DFT results

HSE06 run on antiperovskite Sr3BiN finished: cell volume (Z = 1) = 142.2 Å³
LDA run on Cd2ZnSe3 (space group P3m1, no. 156) finished: cell volume = 150.5 Å³, number of formula units Z = 1
LDA run on Ru3OsSi4 (space group Im-3m) finished: cell volume (16 atoms) = 195.2 Å³
r2SCAN+D3(BJ) run on C2H6N10O2 (space group P-1, no. 2) finished: cell volume (Z = 1) = 173.8 Å³
MS2 run on LiZrIrGe (space group F-43m) finished: cell volume = 241.0 Å³, number of formula units Z = 4
PBEsol run on Y2NiPdGa (space group Imm2, no. 44) finished: cell volume = 190.0 Å³, number of formula units Z = 2
r2SCAN run on Ag5Ga4 (space group Immm, no. 71) finished: cell volume (18 atoms) = 306.4 Å³
r2SCAN+U run on Rb2TlNpBr6 (space group P21/c, no. 14) finished: cell volume = 794.6 Å³, number of formula units Z = 2, volume per atom = 39.73 Å³
LDA run on hcp germanium (space group P63/mmc, no. 194) finished: cell volume = 36.32 Å³, number of atoms in the cell = 2
r2SCAN+rVV10 run on C7H10CuF6NS2 (space group C2/c, no. 15) finished: cell volume (Z = 4) = 1149 Å³
r2SCAN run on AuMoN (space group P-31m, no. 162) finished: cell volume (Z = 24) = 935.3 Å³, volume per atom = 12.99 Å³
BLYP run on CaLuSeS (space group R3m) finished: cell volume (hexagonal axes, 12 atoms) = 283.6 Å³
r2SCAN run on Ta8Nb (space group I4/mmm, no. 139) finished: cell volume = 324.5 Å³, number of formula units Z = 2
PBEsol+D3(BJ) run on In3AlGa2Se6 (space group Cm, no. 8) (remark: doubtful: it relaxed to a cell whose proportions differ from the given one's by over 8%) finished: cell volume = 542.2 Å³, number of atoms in the cell = 24, volume per atom = 22.59 Å³
BEEF-vdW run on K3SmGa3B12S12I (space group P6322, no. 182) finished: cell volume (Z = 2) = 1380 Å³
PET-OMat-S (machine-learned potential) run on BaSrCoMnO5 (space group Pmmm, no. 47) finished: cell volume = 123.8 Å³, number of atoms in the cell = 9
PET-OMAD-S+D3(BJ) (machine-learned potential) run on tantalum diarsenide (TaAs2) (space group C2/m, no. 12) finished: cell volume (12 atoms) = 204.8 Å³
M06-SX run on rock-salt yttrium monoselenide (space group Fm-3m, no. 225) finished: cell volume = 190.4 Å³, number of formula units Z = 4
rev-vdW-DF2 run on RbAuO (space group I4/mmm, no. 139) finished: cell volume = 575.5 Å³, number of atoms in the cell = 24, volume per atom = 23.98 Å³
optPBE-vdW run on Hf5FeS6 (space group P-31m, no. 162) (remark: not the ground state) finished: cell volume (Z = 1) = 204.1 Å³
r2SCAN+U run on CoGeF6 (space group R-3) finished: cell volume (hexagonal axes) = 285.1 Å³, number of atoms in the cell = 24
PBEsol run on RbF2 (space group I4/mmm, no. 139) finished: cell volume = 111.0 Å³, number of atoms in the cell = 6, volume per atom = 18.51 Å³
r2SCAN run on Zn15MoO16 (space group Cm, no. 8) finished: cell volume (64 atoms) = 775.0 Å³
PBE run on Ru4SiAs (space group P21/m) finished: cell volume = 164.6 Å³, number of atoms in the cell = 12, volume per atom = 13.72 Å³